Computed values

alpha-PdSn2
functional: RPBE
unit-cell volume: 1110 Å³
number of formula units Z: 16
volume per atom: 23.12 Å³